Calculated properties

Q: What does HSE06 give for silicon-antimony-tellurium glass (20 at.% Si, 8 at.% Sb and 72 at.% Te) (remark: a learned potential made the glass)?
A: The calculated band gap (tail states excluded) is 1.619 eV.

Task: estimate the HSE06 result for amorphous As25Sb5Se41.3Te28.7 (remark: a learned potential made the glass).
Answer: calculated band gap (tail states excluded) 1.734 eV

Task: estimate the HSE06 result for silicon-tellurium-selenium glass (19 at.% Si, 26.7 at.% Te and 54.3 at.% Se) (remark: a learned potential made the glass).
Answer: calculated band gap (tail states excluded) 1.97 eV